According to r2SCAN+rVV10 with the gap of HSE06, with independent particles, W3MoSe8 [P-6m2] has a max. principal optical refractive index extrapolated to zero photon energy of 3.70 and a Wemple–DiDomenico oscillator energy of 3.7 eV.

At the r2SCAN level, BaMgTe2 [#63] shows a cell volume per atom of 37 Å³/atom.

According to r2SCAN, CuNiSiSr [#187] has a formation enthalpy of -0.4 eV atom⁻¹.

At the r2SCAN level, Ru3W [#44] shows a cell volume per atom of 14 Å³/atom.

According to r2SCAN, Tl2PtCl6 [Fm-3m] has a calculated minimum direct band gap of 1.853 eV.

According to r2SCAN, amorphous Co62B22Zr16 (remark: a learned potential made the glass) has a mass density (ρ) of 7.83 g/cm³.

At the HSE06 level, O12Se2TlV3 [#173] shows an optical dielectric constant of 4.17, an index of refraction (n) of 2.04, a birefringence of 0.277, a reflectance in the transparent region below the gap of 0.117 and an electronic polarizability of 31.1 Å³ per formula unit.

According to r2SCAN+U, Sr2Mn(CO3)F5 [P21/c] has a NV (300 K) of 1.7e+20 cm⁻³, a ΔE to next VB (same spin) of 0.00 eV and an energy separation between the spin-up and spin-down valence-band maxima of 0.83 eV.

At the r2SCAN level, Ti3NbS6 [R-3] shows a net spin moment of 0.0 Bohr magnetons per atom.

According to r2SCAN+U+rVV10, Cl6Cs2RbTi [#12] has an electron mass 4° off the [10−1] direction of 3.6 m_0, an electron mass 22° off the [101] direction of 5.4 m_0 and a me* along b of 19 m_0.

At the r2SCAN+rVV10 level, Ce3HgK3Se8 [#12] shows a Bader partial charge averaged over K sites of 0.81 e, a Bader partial charge averaged over Ce sites of 1.86 e, a Bader partial charge averaged over Hg sites of 0.44 e and a Bader partial charge averaged over Se sites of -1.06 e.

According to r2SCAN, Ca3Ni2Sn4 [#12] has a maximum ρλ over the transport axes of 54.6 ×10⁻¹⁶ Ω m².